DFT results

* ScCuZn4 (space group Pmma, #51): r2SCAN energy above hull (E_hull) 47 meV atom⁻¹, cohesive energy 2.54 eV/atom, N(EF) 0.43 per eV per atom, Sommerfeld parameter γ from the bare DOS at EF 6.00 mJ/(mol K²), mass density 6.71 g/cc
* FeRuRhGa (space group F-43m, #216): r2SCAN energy above hull (E_hull) 0.0 meV atom⁻¹, cohesive energy 5.22 eV/atom, N(EF) 0.38 per eV per atom, Sommerfeld parameter γ from the bare DOS at EF 3.56 mJ/(mol K²), mass density 10.28 g/cc
* Zr2AgIn5 (space group Pbam, #55): r2SCAN energy above hull (E_hull) 0.0 meV atom⁻¹, cohesive energy 3.63 eV/atom, N(EF) 0.29 per eV per atom, Sommerfeld parameter γ from the bare DOS at EF 5.52 mJ/(mol K²), mass density 8.40 g/cc
* LiYRuH6 (space group F-43m), element: Li: a learned potential, harmonic, on a structure that the potential relaxed and DFT didn't ω_upper/ω_lower of the lowest phonon gap (MLIP, 1 if none) 1.06, zero-point energy from a machine-learned potential 150.9 meV atom⁻¹, MLIP vibrational entropy S_vib at 298 K 106.2 J/(mol K), average vibrational frequency of Li from a machine-learning potential 256 1/cm, rms displacement of Li along one axis at 298 K from a machine-learned potential 0.144 Å
* HfZrTiTe6 (space group P3m1): PBEsol+DMFT coefficient of the T-linear term in the electronic heat capacity 7.605 mJ/(mol K²)
* Y2Cu3Zn5 (space group P-4m2): r2SCAN energy above hull (E_hull) 80 meV atom⁻¹, cohesive energy 3.00 eV/atom, N(EF) 0.52 per eV per atom, Sommerfeld parameter γ from the bare DOS at EF 12.2 mJ/(mol K²), mass density 6.84 g/cc
* RhZn3 (space group I4/mmm, #139): r2SCAN energy above hull (E_hull) 0.0 meV atom⁻¹, cohesive energy 2.85 eV/atom, N(EF) 0.33 per eV per atom, Sommerfeld parameter γ from the bare DOS at EF 3.08 mJ/(mol K²), mass density 9.24 g/cc
* Ni3GeTe2 (space group P63/mmc, #194): r2SCAN+rVV10 energy above hull (E_hull) 6 meV atom⁻¹, cohesive energy 4.22 eV/atom, N(EF) 0.56 per eV per atom, Sommerfeld parameter γ from the bare DOS at EF 7.98 mJ/(mol K²), mass density 7.70 g/cc, formation energy per atom including spin-orbit coupling -0.254 eV/atom; vs measured: density = 7.89 g/cm³ (hexagonal, X-ray density)